{"formula": "monoclinic KPrSiS₄", "sg": "P2₁, no. 4", "xc": "r2SCAN+rVV10 and r2SCAN", "peak center of the strongest Raman line [cm^-1]": 406, "area percentage of the strongest Raman peak": 28, "Raman efficiency dS/dΩ of the most intense line [×10⁻⁹ per cm per sr]": 300, "combined scattering efficiency of all Raman-active modes [×10⁻⁹ per cm per sr]": 1000, "average high-frequency dielectric constant ε∞": 4.41}
{"formula": "hexagonal Nb₉B₂N₈", "sg": "P-6m2, no. 187", "case": "(10-19) slab", "xc": "r²SCAN", "specific surface energy [J/m²]": 2.79}
{"formula": "triclinic C₆H₃KN₈O₉", "sg": "P-1, no. 2", "xc": "r2SCAN+rVV10", "calculated smallest valence-to-conduction band separation at the same k-point [eV]": 2.22}
{"formula": "HfGe contact on Si(111)", "xc": "r2SCAN with HSE06 band edges", "n-SBH [eV]": 0.04, "p-SBH [eV]": 1.08}
{"formula": "orthorhombic SrHfNi₁₀", "sg": "Pmmm, no. 47", "xc": "r²SCAN", "local magnetic moment on Sr [μB]": -0.04, "local magnetic moment on Hf [μB]": -0.10}
{"formula": "a-Te₀.₈₃Ge₀.₁₇", "xc": "r2SCAN+rVV10", "remark": "a learned potential made the glass", "harmonic cV at 100 K [J/(g K)]": 0.174, "harmonic cV at 150 K [J/(g K)]": 0.192, "harmonic cV at 200 K [J/(g K)]": 0.200, "harmonic cV at 250 K [J/(g K)]": 0.204, "harmonic cV at room temperature [J/(g K)]": 0.206, "harmonic cV at 400 K [J/(g K)]": 0.208}
{"formula": "tetragonal SrAu₂Ga₂", "sg": "P4/nmm, no. 129", "xc": "r²SCAN", "average volume per atom [Å^3/atom]": 21.4}
{"formula": "Ho2IrCu", "sg": "P21/m", "xc": "r²SCAN", "phonon-limited resistivity at room temperature along the most conductive direction (r2SCAN) [μΩ·cm]": 29.18}
{"formula": "triclinic Na₆HfF₁₂", "sg": "P-1, no. 2", "xc": "r²SCAN", "electron DOS mass mde [m₀]": 19, "effective density of states in the conduction band at room temperature [cm⁻³]": 2.1e+21, "energy offset of the next same-spin conduction band [eV]": 0.41, "DOS effective mass m*_DOS (holes) [m₀]": 23, "effective density of states at the valence band edge at room temperature [cm⁻³]": 2.8e+21, "ΔE to next VB (same spin) [eV]": 0.05}
{"formula": "Co2C", "sg": "Pbcn", "xc": "r2SCAN+rVV10", "ΔHf [eV atom⁻¹]": 0.23, "experimental value": "Co2C (Pnnm): formation enthalpy = 16.7 kJ/mol (298 K)"}
{"formula": "a-O-La (40 at.% La, balance O)", "case": "V_O", "xc": "HSE06", "remark": "this method missed its lab check; a learned potential made the glass", "std. dev. over sites, vertical level vs. VBM, +1 → +2 [eV]": 0.26, "std. dev. over sites, vertical level vs. VBM, +1 → 0 [eV]": 0.13}
{"formula": "tetragonal Ca₂AgF₆", "sg": "P4₂/mnm, no. 136", "xc": "HSE06", "maximum absolute local magnetic moment on Ag (atomic-sphere integration) [μB]": 0.65}
{"formula": "monoclinic Al(SO₄)F", "sg": "C2/c, no. 15", "xc": "HSE06", "calculated band gap [eV]": 8.41}
{"formula": "cubic YGaF₆", "sg": "Fm-3m, no. 225", "case": "(001)-plane biaxial strain: +2%", "xc": "DD-r2SCANH", "calculated Eg^dir [eV]": 12.83}
{"formula": "tetragonal TiW₂Ir₉", "sg": "P4/mmm, no. 123", "xc": "r²SCAN", "unscreened free-carrier plasma energy ħω_p [eV]": 5.14, "smallest principal Drude plasma energy ħω_p [eV]": 4.69, "αs (opaque sample) [%]": 37, "daylight transmittance of a 10 nm film [%]": 8, "width of the photon-energy range with hyperbolic dispersion [eV]": 0.00, "mean imaginary part of the interband dielectric function from 800 to 2500 nm": 36}
{"formula": "tetragonal Sc₂InAl", "sg": "P4/mmm, no. 123", "xc": "WC", "density of states within about 0.4 eV of the Fermi energy [states/eV per atom]": 0.852}
{"formula": "majindeite (Mg₂Mo₃O₈)", "xc": "r2SCAN+U", "modulus of rigidity [GPa]": 84, "Young's modulus [GPa]": 219}
{"formula": "tetragonal Sc₂NiPd", "sg": "P4/mmm, no. 123", "xc": "r²SCAN", "remark": "metallic, and in good metals electrons carry most of the heat", "B/G ratio": 2.71, "longitudinal sound velocity [km s⁻¹]": 5.29, "transverse acoustic velocity [km s⁻¹]": 2.63, "mean acoustic wave velocity [km s⁻¹]": 2.95, "θ_Debye [K]": 344, "theoretical minimum κL [W m-1 K-1]": 0.90}
{"formula": "alpha-eucryptite (LiAlSiO₄)", "sg": "R3, no. 146", "xc": "r2SCAN + spin-orbit coupling", "valence-band spin splitting [meV]": 0.00, "SOC-induced conduction-band spin splitting [meV]": 0.00}
{"formula": "LaFe3Pt2", "sg": "P6/mmm", "xc": "r²SCAN", "average volume per atom [Å^3/atom]": 17.4}
{"formula": "orthorhombic Y₂InN₃", "sg": "Immm, no. 71", "xc": "r²SCAN", "average volume per atom [Å^3/atom]": 14.0}
{"formula": "hexagonal YNiO₃ (yttrium nickelate)", "sg": "P6₃cm, no. 185", "xc": "r2SCAN+U", "net magnetic moment μ [Bohr magnetons per atom]": 0.00}
{"formula": "monoclinic Cs₂RbCo(CN)₆", "sg": "P2₁/c, no. 14", "case": "(010) slab, top layer N (out of CN₂), then CN (out of CN₂), C, Cs, N, C, RbCo, C, N, Cs, C, CN₂, CN₂ and C, from the bulk band edges", "xc": "HSE06", "surface ionization energy [eV]": 8.73}
{"formula": "Mo2TeS3", "sg": "P3m1", "xc": "r²SCAN", "Fröhlich effective mass for holes [m₀]": 1.2, "Frohlich mass (electron) [m₀]": 0.85}
{"formula": "orthorhombic CoIrZn₆", "sg": "Pmm2, no. 25", "case": "(010) slab, top layer 0.5 Zn (out of 2 Zn), then CoZn, 2 Zn and IrZn and, on the other side, top layer 1.5 Zn (out of 2 Zn), then IrZn", "xc": "r²SCAN", "surface energy γ̄ (mean of top and bottom surfaces) [J/m²]": 1.44, "mean tensile surface stress τ (in-plane average) [N/m]": 1.7}
{"formula": "monoclinic LaSc₃Se₆", "sg": "P2₁/m, no. 11", "xc": "r²SCAN", "electron effective mass along b [m₀]": 0.48, "[101]-direction electron mass [m₀]": 1.1, "[10−1]-direction electron mass [m₀]": 1.9}
{"formula": "hexagonal SmNiIn", "sg": "P-62m, no. 189", "xc": "r²SCAN", "root mean square atomic displacement (Sm, ∥ c, 298 K) [Å]": 0.091, "root-mean-square displacement of samarium perpendicular to the c axis at 298 K [Å]": 0.094, "root mean square atomic displacement (Ni, ∥ c, 298 K) [Å]": 0.103, "root-mean-square displacement of nickel perpendicular to the c axis at 298 K [Å]": 0.103, "root mean square atomic displacement (In, ∥ c, 298 K) [Å]": 0.098, "root-mean-square displacement of indium perpendicular to the c axis at 298 K [Å]": 0.089}
{"formula": "monoclinic LiVSi₂O₆", "sg": "C2/c, no. 15", "xc": "r2SCAN+U", "electron DOS mass mde [m₀]": 21, "effective density of states in the conduction band at room temperature [cm⁻³]": 2.4e+21, "energy offset of the next same-spin conduction band [eV]": 1.21, "hole eff. mass [m₀]": 18, "DOS effective mass m*_DOS (holes) [m₀]": 20, "effective density of states at the valence band edge at room temperature [cm⁻³]": 2.2e+21}
{"formula": "rhombohedral ZnRhF₆", "sg": "R-3, no. 148", "case": "(0001)-plane biaxial strain: +1.6%", "xc": "r2SCAN+rVV10", "largest atomic spin magnetic moment [μB]": 0.641}
{"formula": "Y3Rh2Ge4", "sg": "C2/m", "xc": "r²SCAN", "imaginary part of the interband dielectric function at 3 eV": 13, "imaginary part of the interband dielectric function at 5 eV": 8.9}
{"formula": "C10H14", "sg": "P21/c", "xc": "r2SCAN+rVV10", "bandgap pressure coefficient αP [meV/GPa]": -238, "calculated change in band gap per unit volumetric strain [eV]": 2.02, "calculated slope of the minimum direct gap vs. ln(V/V0) [eV]": 2.02, "inverse volume compressibility [GPa]": 8.5}
{"formula": "orthorhombic LiNd₂HO₃", "sg": "Immm, no. 71", "xc": "HSE06", "electronic dielectric constant": 4.67, "RI": 2.16, "birefringence Δn": 0.104, "reflectance R (hν < Eg)": 0.135, "high-frequency polarizability α∞ [Å³ per formula unit]": 10.7}